We ran r2SCAN+U+rVV10 on Br₆Cs₂MnSr (P-3m1, No. 164) and found that its E_form is -1.9 eV/atom.
When Li2PbUO6 (R3) is calculated with r2SCAN, the E_form is -2.3 eV/atom.
When Br₆Ca₂Cd (C2/m, No. 12) is calculated with r2SCAN+rVV10, the E_form is -1.9 eV/atom.
When Eu2GeS4 (P21) is calculated with r2SCAN, the E_form is -1.6 eV/atom.